Computed values

Q: What does r2SCAN+rVV10 give for bilayer Mn2SbTe2 (remark: this method failed a lab check: work of separation)?
A: The work of separation is 0.428 J/m².

Task: estimate the r2SCAN+rVV10 result for CaTiO3(100) on PbSe(110).
Answer: work of separation 0.51 J/m², shortest distance across 2.52 Å and interface dipole -0.18 eV

Q: What does r²SCAN give for the (130) surface of Nb3GaSi [Cmmm]?
A: The work function is 4.37 eV.

Q: What does r²SCAN give for NH4Zr2(PO4)3 [No. 161]?
A: The energy above hull is 0.0 meV/atom, the cohesive energy is 5.57 eV/atom and the density is 3.01 g/cm³.

Task: estimate the r²SCAN result for silver chromium titanium sulfide (AgCrTiS4) [No. 24] (temperature: 300 K).
Answer: lattice thermal conductivity within one 100 nm grain (a) 2.0 W/(m K), lattice thermal conductivity within one 100 nm grain (b) 1.8 W/(m K) and lattice thermal conductivity within one 100 nm grain (c) 1.3 W/(m K)

Task: estimate the r²SCAN result for scandium zirconium nitride (ScZr5N4) [No. 12].
Answer: plasma frequency 3.15 eV, rms Fermi velocity 3.74 ×10⁵ m/s, resistivity times mean free path 20.2 ×10⁻¹⁶ Ω m², lowest plasma frequency 2.12 eV, highest plasma frequency 4.31 eV and resistivity times mean free path along best axis 11.4 ×10⁻¹⁶ Ω m²

Q: What does r²SCAN give for the (01-12) surface of Ca2Au6Si3 [R-3c]?
A: The surface energy is 0.73 J/m2.

Task: estimate the DFT-LDA result for an Al substitutional on Zn (AlZn) (site 3 of 4) in cadmium zinc oxide (Cd3Zn4O7) [No. 8] (substitution level 1/12) (remark: doubtful: it includes the strain energy of another functional's geometry).
Answer: substitution energy -3.58 eV

Q: What does HSE06 + SOC give for holes in La2NSeF [C2/m]?
A: The Seebeck coefficient at 900 K (doping 1e+18 per cm³) is 787 μV/K, the Seebeck coefficient at 900 K (doping 1e+19 per cm³) is 588 μV/K, the Seebeck coefficient at 900 K (doping 1e+20 per cm³) is 390 μV/K and the Seebeck coefficient at 900 K (doping 1e+21 per cm³) is 190 μV/K.

Q: What does HSE06 + SOC give for electrons in Ca3Ga3SbSi2O14 [P321]?
A: The Seebeck coefficient at 300 K (doping 1e+18 per cm³) is -391 μV/K, the Seebeck coefficient at 300 K (doping 1e+19 per cm³) is -201 μV/K and the Seebeck coefficient at 300 K (doping 1e+20 per cm³) is -63 μV/K.

Task: estimate the r2SCAN with HSE06 band edges result for a F substitutional on S (FS) in cadmium beryllium sulfide (CdBeS2) [No. 33] (Wyckoff site 4a, x = 0.05, y = 0.6, z = 0.66) (remark: further charges may be stable).
Answer: transition level above valence band (+1/-1) 2.32 eV and transition level below conduction band (+1/-1) 1.28 eV

Task: estimate the r²SCAN result for Ca2IrCuAl4 intermetallic [No. 38].
Answer: width of hyperbolic range 0.00 eV and mean interband ε2 from 800 to 2500 nm 38